First-principles data

Task: estimate the SG4 result for TiV$_{5}$Sb$_{2}$ (P$\bar{4}$m2).
Answer: conventional cell volume (Z = 1) 119.4 Å³ and volume per atom 14.93 Å³

Q: What does rev-vdW-DF2 give for MoW$_{2}$Se$_{3}$Te$_{3}$ (P3m1)?
A: The conventional cell volume is 206.9 Å³ and the number of atoms in the cell is 9.

Q: What does PBE give for LiAu$_{2}$CuSe$_{2}$ (P$\bar{6}$m2)?
A: The conventional cell volume is 104.3 Å³ and the number of atoms in the cell is 6.

Task: estimate the PBEsol result for RbO (P$\bar{6}$2m).
Answer: conventional cell volume (12 atoms) 247.1 Å³

Q: What does PBEsol give for Zr$_{2}$VWCo$_{2}$Si$_{4}$ (C222)?
A: The conventional cell volume is 292.8 Å³, the number of atoms in the cell is 20 and the volume per atom is 14.64 Å³.

Task: estimate the PBE result for LiBe$_{2}$H$_{5}$ (P2).
Answer: conventional cell volume (16 atoms) 143.5 Å³ and volume per atom 8.970 Å³

Q: What does SevenNet-0 (machine-learned potential) give for Fe$_{2}$TaGe (Fm$\bar{3}$m)?
A: The conventional cell volume is 207.6 Å³, the number of formula units Z is 4 and the volume per atom is 12.98 Å³.

Task: estimate the PBEsol result for BaSeS (Cc).
Answer: conventional cell volume (Z = 4) 361.6 Å³

Q: What does PBEsol give for CoGa$_{2}$ (Cmcm)?
A: The conventional cell volume (36 atoms) is 480.5 Å³.

Task: estimate the r²SCAN+U result for Ni$_{2}$CrO$_{2}$(BO$_{3}$) ludwigite.
Answer: conventional cell volume 334.1 Å³ and number of formula units Z 4

Q: What does PBEsol give for Nb$_{3}$Ru$_{4}$Ir (I4/mmm)?
A: The conventional cell volume (16 atoms) is 239.2 Å³ and the volume per atom is 14.95 Å³.

Task: estimate the PET-OMAD-S (machine-learned potential) result for HfRuIrTl (F-43m).
Answer: conventional cell volume 268.2 Å³ and number of formula units Z 4

Task: estimate the r2SCAN result for Ga5N4Sb (Cm).
Answer: conventional cell volume 278.1 Å³ and number of formula units Z 2

Task: estimate the TM result for 2H-InAs.
Answer: conventional cell volume 112.4 Å³, number of formula units Z 2 and volume per atom 28.09 Å³

Q: What does HSE06 give for tetragonal K₄Li₄SeSTe₂ (I4mm)?
A: The conventional cell volume is 635.6 Å³ and the number of formula units Z is 2.

Q: What does BEEF-vdW give for TiNbNi$_{8}$Ga$_{2}$ (P$\bar{1}$)?
A: The conventional cell volume is 149.6 Å³, the number of atoms in the cell is 12 and the volume per atom is 12.46 Å³.

Q: What does PBEsol give for LaAgO (P4/nmm)?
A: The conventional cell volume is 123.0 Å³, the number of atoms in the cell is 6 and the volume per atom is 20.51 Å³.

Task: estimate the PBEsol result for Pb$_{2}$SnTiO$_{6}$ (P4mm).
Answer: conventional cell volume (10 atoms) 131.7 Å³

Task: estimate the SevenNet-0 (machine-learned potential) result for Rb2CaBr2I2 (I4/mmm).
Answer: conventional cell volume 607.8 Å³ and number of atoms in the cell 14

Task: estimate the optB86b-vdW result for W$_{2}$Se$_{3}$S (P$\bar{6}$m2).
Answer: conventional cell volume 249.8 Å³ and number of formula units Z 2

Q: What does r2SCAN give for AlRuO4 (I41md)?
A: The conventional cell volume is 234.7 Å³ and the number of formula units Z is 4.

Q: What does r2SCAN give for Ho$_{3}$VO$_{6}$ (R$\bar{3}$)?
A: The conventional cell volume (hexagonal axes, 60 atoms) is 799.2 Å³.

Q: What does PBEsol give for Sn (P6$_{3}$/mmc)?
A: The conventional cell volume (8 atoms) is 278.8 Å³ and the volume per atom is 34.85 Å³.

Task: estimate the HISS result for Zn$_{3}$GeS$_{4}$ (Pmm2).
Answer: conventional cell volume 171.7 Å³ and number of atoms in the cell 8